Calculated properties

Calculations on C15 HfW₂ with optB88-vdW yield a unit cell volume (Z = 8) of 439.5 Å³.

Calculations on Mg₄SiGe₃N₈ (space group No. 81) with PET-OMAD-S (machine-learned potential) yield a unit cell volume of 183.8 Å³ and a number of formula units Z of 1.

With r2SCAN, we obtain for Mg2I2O9 (space group P1) a unit cell volume of 144.8 Å³ and a number of atoms in the cell of 13.

Calculations on Ba6S5Te (space group C2/m) with PBEsol yield a unit cell volume of 800.2 Å³, a number of atoms in the cell of 24 and a volume per atom of 33.34 Å³.

With r2SCAN+U, we obtain for K2NpSnO6 (space group Fm-3m) a unit cell volume of 564.8 Å³, a number of atoms in the cell of 40 and a volume per atom of 14.12 Å³.

With r2SCAN+U, we obtain for Li₂MnSi₂O₆ (space group No. 43) a unit cell volume (Z = 8) of 1014 Å³.

With r2SCAN+SOC, we obtain for HfScIn (space group No. 129) a unit cell volume (Z = 2) of 141.4 Å³.

Calculations on TiVO₃ (space group No. 161) with SevenNet-l3i5 (machine-learned potential) (remark: not the ground state) yield a unit cell volume (hexagonal axes) of 324.5 Å³ and a number of formula units Z of 6.

With PET-OMat-S (machine-learned potential), we obtain for Mg2SSe (space group P-4m2) a unit cell volume (4 atoms) of 99.90 Å³.

Calculations on GaCl₃ (gallium(III) chloride) (space group No. 12) with BEEF-vdW yield a unit cell volume (16 atoms) of 528.8 Å³ and a volume per atom of 33.05 Å³.

Calculations on SnIBr (tin(II) bromide iodide) (space group No. 62) with optB86b-vdW yield a unit cell volume (12 atoms) of 403.6 Å³.

Calculations on scheelite lutetium orthovanadate with PBEsol yield a unit cell volume of 269.7 Å³ and a number of formula units Z of 4.

Calculations on Mg₄Ag₃Ga₄ (space group No. 12) with r2SCAN yield a unit cell volume of 398.9 Å³ and a number of atoms in the cell of 22.

With r2SCAN, we obtain for V₆Ru₅Rh (space group No. 12) a unit cell volume of 323.3 Å³, a number of atoms in the cell of 24 and a volume per atom of 13.47 Å³.

With r2SCAN, we obtain for KAuF₄ (potassium tetrafluoroaurate) (space group No. 140) a unit cell volume (24 atoms) of 408.7 Å³.

With SCAN+rVV10, we obtain for SrRuO₃ (SRO) (space group No. 11) a unit cell volume of 124.5 Å³, a number of formula units Z of 2 and a volume per atom of 12.45 Å³.